crystal	space group	method	result
Y3Pd2Cu	P21/m	r2SCAN meta-GGA	ε2 at 0.5 eV excluding the intraband (Drude) term 69; ε2 at 0.75 eV excluding the intraband (Drude) term 55; ε2 at 1 eV excluding the intraband (Drude) term 35; ε2 at 1.25 eV excluding the intraband (Drude) term 26; ε2 at 1.5 eV excluding the intraband (Drude) term 18; ε2 at 2 eV excluding the intraband (Drude) term 13
Y₂Ni₂Ge	C2/c	r2SCAN meta-GGA	ε2 at 3 eV excluding the intraband (Drude) term 11; ε2 at 5 eV excluding the intraband (Drude) term 7.5
Mg₅Pd₆Sn	Cmmm	r2SCAN meta-GGA	ε2 at 3 eV excluding the intraband (Drude) term 7.2; ε2 at 5 eV excluding the intraband (Drude) term 4.9
Zr₂SbAs	R3m	r2SCAN meta-GGA	ε2 at 0.5 eV excluding the intraband (Drude) term 55; ε2 at 0.75 eV excluding the intraband (Drude) term 50; ε2 at 1 eV excluding the intraband (Drude) term 34; ε2 at 1.25 eV excluding the intraband (Drude) term 27; ε2 at 1.5 eV excluding the intraband (Drude) term 24; ε2 at 2 eV excluding the intraband (Drude) term 21
SrRhCuAs₂	I4̄m2	r2SCAN meta-GGA	ε2 at 0.5 eV excluding the intraband (Drude) term 55; ε2 at 0.75 eV excluding the intraband (Drude) term 38; ε2 at 1 eV excluding the intraband (Drude) term 23; ε2 at 1.25 eV excluding the intraband (Drude) term 26; ε2 at 1.5 eV excluding the intraband (Drude) term 14; ε2 at 2 eV excluding the intraband (Drude) term 7.7
Zr₂Co₃Ge	R3̄m	r2SCAN meta-GGA	ε2 at 3 eV excluding the intraband (Drude) term 16; ε2 at 5 eV excluding the intraband (Drude) term 9.3
Sc₆Pd₅Ge	Immm	r2SCAN meta-GGA	ε2 at 3 eV excluding the intraband (Drude) term 6.2; ε2 at 5 eV excluding the intraband (Drude) term 14
MgNi₂Si	P6₃/mmc	r2SCAN meta-GGA	ε2 at 3 eV excluding the intraband (Drude) term 8.0; ε2 at 5 eV excluding the intraband (Drude) term 5.6
Y₂ScP₃	I4/mmm	r2SCAN meta-GGA	ε2 at 0.5 eV excluding the intraband (Drude) term 1.2; ε2 at 0.75 eV excluding the intraband (Drude) term 1.0; ε2 at 1 eV excluding the intraband (Drude) term 6.6; ε2 at 1.25 eV excluding the intraband (Drude) term 12; ε2 at 1.5 eV excluding the intraband (Drude) term 13; ε2 at 2 eV excluding the intraband (Drude) term 12
YCu₂GaSi	I4mm	r2SCAN meta-GGA	ε2 at 3 eV excluding the intraband (Drude) term 11; ε2 at 5 eV excluding the intraband (Drude) term 9.1
Y₄Te₃S	Cmmm	r²SCAN+rVV10	ε2 at 0.5 eV excluding the intraband (Drude) term 36; ε2 at 0.75 eV excluding the intraband (Drude) term 19; ε2 at 1 eV excluding the intraband (Drude) term 25; ε2 at 1.25 eV excluding the intraband (Drude) term 18; ε2 at 1.5 eV excluding the intraband (Drude) term 13; ε2 at 2 eV excluding the intraband (Drude) term 7.8
La₂W₂N₅	P4/mmm	r2SCAN meta-GGA	ε2 at 3 eV excluding the intraband (Drude) term 7.0; ε2 at 5 eV excluding the intraband (Drude) term 7.7
Y₅Rh₂Sb	I4/mcm	r2SCAN meta-GGA	ε2 at 0.5 eV excluding the intraband (Drude) term 52; ε2 at 0.75 eV excluding the intraband (Drude) term 45; ε2 at 1 eV excluding the intraband (Drude) term 32; ε2 at 1.25 eV excluding the intraband (Drude) term 25; ε2 at 1.5 eV excluding the intraband (Drude) term 19; ε2 at 2 eV excluding the intraband (Drude) term 16
NdPt₂Si₂	P4/nmm	r2SCAN meta-GGA	ε2 at 3 eV excluding the intraband (Drude) term 9.7; ε2 at 5 eV excluding the intraband (Drude) term 9.0
AgTeCl	C2/m	r²SCAN+rVV10	ε2 at 0.5 eV excluding the intraband (Drude) term 23; ε2 at 0.75 eV excluding the intraband (Drude) term 7.1; ε2 at 1 eV excluding the intraband (Drude) term 2.2; ε2 at 1.25 eV excluding the intraband (Drude) term 1.4; ε2 at 1.5 eV excluding the intraband (Drude) term 1.9; ε2 at 2 eV excluding the intraband (Drude) term 3.5
ScPdAl4	Cmcm	r2SCAN meta-GGA	ε2 at 3 eV excluding the intraband (Drude) term 17; ε2 at 5 eV excluding the intraband (Drude) term 7.2
Ca3AuIn2	P4/mmm	r2SCAN meta-GGA	ε2 at 0.5 eV excluding the intraband (Drude) term 50; ε2 at 0.75 eV excluding the intraband (Drude) term 31; ε2 at 1 eV excluding the intraband (Drude) term 15; ε2 at 1.25 eV excluding the intraband (Drude) term 11; ε2 at 1.5 eV excluding the intraband (Drude) term 12; ε2 at 2 eV excluding the intraband (Drude) term 6.7
CaScAuZn	P4mm	r2SCAN meta-GGA	ε2 at 0.5 eV excluding the intraband (Drude) term 92; ε2 at 0.75 eV excluding the intraband (Drude) term 30; ε2 at 1 eV excluding the intraband (Drude) term 20; ε2 at 1.25 eV excluding the intraband (Drude) term 21; ε2 at 1.5 eV excluding the intraband (Drude) term 16; ε2 at 2 eV excluding the intraband (Drude) term 9.2
TlGaGeTe3	Cmcm	r²SCAN+rVV10	ε2 at 3 eV excluding the intraband (Drude) term 26; ε2 at 5 eV excluding the intraband (Drude) term 7.4
SrMgPd	Pnma	r2SCAN meta-GGA	ε2 at 3 eV excluding the intraband (Drude) term 6.9; ε2 at 5 eV excluding the intraband (Drude) term 2.5
Pt3Ga	P4/mbm	r2SCAN meta-GGA	ε2 at 3 eV excluding the intraband (Drude) term 16; ε2 at 5 eV excluding the intraband (Drude) term 7.0
Zr3S4	Cmmm	r2SCAN meta-GGA	ε2 at 3 eV excluding the intraband (Drude) term 2.8; ε2 at 5 eV excluding the intraband (Drude) term 6.2
Y₂RuCu	Fm3̄m	r2SCAN meta-GGA	ε2 at 3 eV excluding the intraband (Drude) term 9.5; ε2 at 5 eV excluding the intraband (Drude) term 9.7
Heusler Ru2TaAl	Fm-3m	r2SCAN meta-GGA	ε2 at 0.5 eV excluding the intraband (Drude) term 0.89; ε2 at 0.75 eV excluding the intraband (Drude) term 5.4; ε2 at 1 eV excluding the intraband (Drude) term 8.5; ε2 at 1.25 eV excluding the intraband (Drude) term 12; ε2 at 1.5 eV excluding the intraband (Drude) term 16; ε2 at 2 eV excluding the intraband (Drude) term 20
Sc₅PtIn₄	P4/mmm	r2SCAN meta-GGA	ε2 at 3 eV excluding the intraband (Drude) term 12; ε2 at 5 eV excluding the intraband (Drude) term 11
Mn₃InC	Pm3̄m	r2SCAN meta-GGA	ε2 at 0.5 eV excluding the intraband (Drude) term 29; ε2 at 0.75 eV excluding the intraband (Drude) term 23; ε2 at 1 eV excluding the intraband (Drude) term 24; ε2 at 1.25 eV excluding the intraband (Drude) term 22; ε2 at 1.5 eV excluding the intraband (Drude) term 22; ε2 at 2 eV excluding the intraband (Drude) term 18
La3ZrPd12	P4/mmm	r2SCAN meta-GGA	ε2 at 0.5 eV excluding the intraband (Drude) term 22; ε2 at 0.75 eV excluding the intraband (Drude) term 5.9; ε2 at 1 eV excluding the intraband (Drude) term 2.5; ε2 at 1.25 eV excluding the intraband (Drude) term 2.7; ε2 at 1.5 eV excluding the intraband (Drude) term 3.8; ε2 at 2 eV excluding the intraband (Drude) term 24
La₆RhPt₅	C2/m	r2SCAN meta-GGA	ε2 at 3 eV excluding the intraband (Drude) term 14; ε2 at 5 eV excluding the intraband (Drude) term 8.0
Y2ScHfAs4	P2/m	r2SCAN meta-GGA	ε2 at 0.5 eV excluding the intraband (Drude) term 2.3; ε2 at 0.75 eV excluding the intraband (Drude) term 2.0; ε2 at 1 eV excluding the intraband (Drude) term 3.8; ε2 at 1.25 eV excluding the intraband (Drude) term 6.1; ε2 at 1.5 eV excluding the intraband (Drude) term 6.9; ε2 at 2 eV excluding the intraband (Drude) term 8.8
CrMn₂Fe₅	I4/mmm	r2SCAN meta-GGA	ε2 at 3 eV excluding the intraband (Drude) term 19; ε2 at 5 eV excluding the intraband (Drude) term 7.5
YSc₂ZrO	P4/mmm	r2SCAN meta-GGA	ε2 at 0.5 eV excluding the intraband (Drude) term 63; ε2 at 0.75 eV excluding the intraband (Drude) term 51; ε2 at 1 eV excluding the intraband (Drude) term 35; ε2 at 1.25 eV excluding the intraband (Drude) term 23; ε2 at 1.5 eV excluding the intraband (Drude) term 18; ε2 at 2 eV excluding the intraband (Drude) term 15
Nb2WS6	C2/m	r²SCAN+rVV10	ε2 at 3 eV excluding the intraband (Drude) term 3.5; ε2 at 5 eV excluding the intraband (Drude) term 10